{"compound": "NaPO3", "space_group": "P212121", "method": "HSE", "conventional cell volume [Å³]": 273.2, "number of formula units Z": 4}
{"compound": "ZnMgS2", "space_group": "Pna21", "method": "r²SCAN+rVV10", "conventional cell volume [Å³]": 334.7, "number of formula units Z": 4}
{"compound": "wurtzite SiGe", "space_group": "P63mc", "method": "LDA", "conventional cell volume [Å³]": 84.30, "number of formula units Z": 2, "volume per atom [Å³]": 21.08}
{"compound": "C18H20MnN4O8", "space_group": "P-1", "method": "r²SCAN+rVV10", "conventional cell volume [Å³]": 464.6, "number of formula units Z": 1}
{"compound": "ZrHf3O8", "space_group": "P-4m2", "method": "SevenNet-l3i5 (machine-learned potential)", "conventional cell volume (12 atoms) [Å³]": 136.6}
{"compound": "NiAsS", "space_group": "P213", "method": "PET-OMAD-S (machine-learned potential)", "conventional cell volume (Z = 4) [Å³]": 177.2}
{"compound": "In", "space_group": "Cmcm", "method": "r²SCAN+rVV10", "conventional cell volume [Å³]": 104.1, "number of atoms in the cell": 4}
{"compound": "InS", "space_group": "Fmm2", "method": "vdW-DF3-opt2", "conventional cell volume (16 atoms) [Å³]": 427.3}
{"compound": "BaSrTe2O8", "space_group": "R-3", "method": "r²SCAN+D3(BJ)", "conventional cell volume (hexagonal axes) [Å³]": 600.8, "number of formula units Z": 3}
{"compound": "BiIr2Hf2Sb", "space_group": "Pm", "method": "r²SCAN", "conventional cell volume [Å³]": 514.1, "number of formula units Z": 4}
{"compound": "CaP3", "space_group": "C2/m", "method": "HSE", "conventional cell volume [Å³]": 649.0, "number of atoms in the cell": 32}
{"compound": "SnGe6C", "space_group": "Cm", "method": "BEEF-vdW", "conventional cell volume [Å³]": 355.8, "number of atoms in the cell": 16}
{"compound": "Cu2Ta", "space_group": "P63/mmc", "method": "PET-OMat-S (machine-learned potential)", "conventional cell volume [Å³]": 85.06, "number of formula units Z": 2}
{"compound": "ScNaF4", "space_group": "P4/nbm", "method": "r²SCAN", "conventional cell volume (12 atoms) [Å³]": 138.7, "volume per atom [Å³]": 11.56}
{"compound": "GaCu3", "space_group": "P63/mmc", "method": "r²SCAN", "conventional cell volume (8 atoms) [Å³]": 97.12}
{"compound": "Al5CuMoTa", "space_group": "P4/mmm", "method": "r²SCAN", "conventional cell volume [Å³]": 119.8, "number of atoms in the cell": 8, "volume per atom [Å³]": 14.98}
{"compound": "Zr4Sr4O11", "space_group": "Pm", "method": "r²SCANh", "conventional cell volume [Å³]": 276.6, "number of atoms in the cell": 19}
{"compound": "half-Heusler HfNiSn", "space_group": "F-43m", "method": "LAK", "conventional cell volume [Å³]": 234.7, "number of atoms in the cell": 12}
{"compound": "Sn2Hf4CN", "space_group": "P-3m1", "method": "r²SCAN", "conventional cell volume (Z = 1) [Å³]": 135.6, "volume per atom [Å³]": 16.95}
{"compound": "Fe2PtO", "space_group": "C2", "method": "r²SCAN", "conventional cell volume (16 atoms) [Å³]": 217.6}
{"compound": "ULi2Te3", "space_group": "C2/m", "method": "SevenNet-0 (machine-learned potential)", "conventional cell volume (Z = 4) [Å³]": 666.7, "volume per atom [Å³]": 27.78}
{"compound": "Ta2Sc2SrBa3O12", "space_group": "Pn-3m", "method": "HSEsol", "conventional cell volume (40 atoms) [Å³]": 536.0, "volume per atom [Å³]": 13.40}
{"compound": "NbZr3CN3", "space_group": "P4/mmm", "method": "r²SCAN", "conventional cell volume (Z = 1) [Å³]": 95.30}
{"compound": "Mn3Sm6Sb4O6", "space_group": "Immm", "method": "r²SCAN", "conventional cell volume [Å³]": 1597, "number of formula units Z": 4}
{"compound": "MgTaOs2", "space_group": "Fm-3m", "method": "r²SCAN", "conventional cell volume (Z = 4) [Å³]": 244.8}
{"compound": "KCd4As3", "space_group": "R-3m", "method": "r²SCAN+rVV10", "conventional cell volume (hexagonal axes) [Å³]": 620.2, "number of formula units Z": 3}
{"compound": "La2NiPtZn", "space_group": "Cm", "method": "HSEsol", "conventional cell volume (10 atoms) [Å³]": 210.9}
{"compound": "ScTlSe2", "space_group": "I4/mcm", "method": "vdW-DF2", "conventional cell volume [Å³]": 513.6, "number of formula units Z": 4}
{"compound": "GeSiP2", "space_group": "P3m1", "method": "PBE+D3(BJ)", "conventional cell volume [Å³]": 91.05, "number of formula units Z": 1}
{"compound": "CaZr2Rh3", "space_group": "P4/mmm", "method": "r²SCAN", "conventional cell volume [Å³]": 112.5, "number of formula units Z": 1, "volume per atom [Å³]": 18.75}
{"compound": "GaAlSc3N5", "space_group": "Imm2", "method": "PET-OMat-S (machine-learned potential)", "conventional cell volume [Å³]": 212.1, "number of formula units Z": 2, "volume per atom [Å³]": 10.61}
{"compound": "CoNbScSi2", "space_group": "C2/m", "method": "r²SCAN", "conventional cell volume (20 atoms) [Å³]": 296.7}